WV2C2 (R-3m, #166) (lattice parameters set to TiV2C2 values) was studied in DFT-HSE06, where its density of electronic states g(E) within roughly 0.2 eV on either side of the Fermi level equals 0.557 states/eV per atom. AuAl8 (I4/mmm) (+1.5% biaxial strain in the (100) plane) was studied in DFT-PBEsol, where its density of electronic states g(E) within roughly 0.2 eV on either side of the Fermi level equals 0.339 states/eV per atom, its ΔE vs. the undeformed cell equals 3.838 meV/atom and its mean biaxial stress (tension positive) equals 2.407 GPa. Within DFT-r2SCAN, Fe2Zn3 (P-3m1) is found to have a density of electronic states g(E) within roughly 0.2 eV on either side of the Fermi level of 0.508 states/eV per atom, a spin polarization around the Fermi energy of -30.56 % and a max. atomic spin moment m_s of 2.685 μ_B. A (110) slab of RhPdZnGa (around 8 angstroms thick, outermost gallium swapped out for cadmium) was studied in rev-vdW-DF2 (remark: doubtful), where its density of electronic states g(E) within roughly 0.2 eV on either side of the Fermi level equals 0.454 states/eV per atom. Within vdW-DF-cx, TaNbMo3 (R3m, #160) is found to have a density of electronic states g(E) within roughly 0.2 eV on either side of the Fermi level of 0.537 states/eV per atom. Zr5RuFe4(101) surface (P4/mmm, #123) (12.4 Å slab) was studied in DFT-r2SCAN, where its density of electronic states g(E) within roughly 0.2 eV on either side of the Fermi level equals 0.814 states/eV per atom, its spin polarization around the Fermi energy equals -22.52 % and its max. atomic spin moment m_s equals 3.034 μ_B. PbAu2ZnGa (P3m1, #156) was studied in BEEF-vdW, where its density of electronic states g(E) within roughly 0.2 eV on either side of the Fermi level equals 0.448 states/eV per atom. Within BEEF-vdW, alpha-tantalum metal is found to have a density of electronic states g(E) within roughly 0.2 eV on either side of the Fermi level of 1.387 states/eV per atom and a Fermi velocity averaged over the Fermi surface of 5.726 10⁵ m/s.